Computed values

Compound & Space group & Theory & Unit cell volume (Z = 6) [Å³] \\
\hline
BaTaO3 & P63/mmc & SevenNet-l3i5 (machine-learned potential) & 436.9 \\